Simulation summary

orthorhombic RbMnO$_4$ (rubidium manganese oxide) (#62)
functional: r2SCAN
S$_{vib}$(50 K): 35.4 J/(mol K)
S$_{vib}$(100 K): 76.8 J/(mol K)
S$_{vib}$(200 K): 133.8 J/(mol K)
S$_{vib}$(298 K): 175.2 J/(mol K)
S$_{vib}$(600 K): 261.6 J/(mol K)
S$_{vib}$(1000 K): 332.4 J/(mol K)

trigonal Ba-Rh-Ag-In compound Ba$_2$RhAgIn$_6$ (#164)
functional: r2SCAN
energy above the convex hull: 120 meV/atom
cohesive energy: 3.09 eV atom⁻¹
N(E$_F$): 0.56 per eV per atom
γ$_{bare}$: 13.1 mJ/(mol K²)
volumetric mass density: 7.13 g/cm3

orthorhombic W-Mo-Ni compound WMoNi$_6$ (#25)
functional: r2SCAN
energy above the convex hull: 0.0 meV/atom
cohesive energy: 5.25 eV atom⁻¹
N(E$_F$): 0.68 per eV per atom
γ$_{bare}$: 12.72 mJ/(mol K²)
volumetric mass density: 11.35 g/cm3
DFT+SOC formation energy: -0.059 eV atom⁻¹

monoclinic Ca$_2$Pd$_9$As$_3$ (calcium palladium arsenide) (#15)
functional: r2SCAN
energy above the convex hull: 20 meV/atom
cohesive energy: 4.18 eV atom⁻¹
N(E$_F$): 0.49 per eV per atom
γ$_{bare}$: 16.2 mJ/(mol K²)
volumetric mass density: 8.91 g/cm3

Rb(NH3)2Se (C2/c)
functional: r2SCAN+rVV10
energy above the convex hull: 30 meV/atom
cohesive energy: 3.20 eV atom⁻¹
N(E$_F$): 0.009 per eV per atom
γ$_{bare}$: 0.2 mJ/(mol K²)
volumetric mass density: 2.52 g/cm3

hexagonal K$_2$PbO$_3$ (potassium lead oxide) (#193)
functional: r2SCAN
S$_{vib}$(50 K): 13.8 J/(mol K)
S$_{vib}$(100 K): 47.4 J/(mol K)
S$_{vib}$(200 K): 111.0 J/(mol K)
S$_{vib}$(298 K): 160.2 J/(mol K)
S$_{vib}$(600 K): 256.8 J/(mol K)
S$_{vib}$(1000 K): 331.8 J/(mol K)

tetragonal Pt$_2$Ni$_9$Ge (platinum nickel germanide) (#123)
functional: PBEsol+DMFT
Sommerfeld coefficient: 101.87 mJ/(mol K²)

Ca3LaPt8 (P3m1)
functional: r2SCAN
energy above the convex hull: 66 meV/atom
cohesive energy: 5.64 eV atom⁻¹
N(E$_F$): 0.57 per eV per atom
γ$_{bare}$: 16.0 mJ/(mol K²)
volumetric mass density: 13.16 g/cm3
DFT+SOC formation energy: -0.976 eV atom⁻¹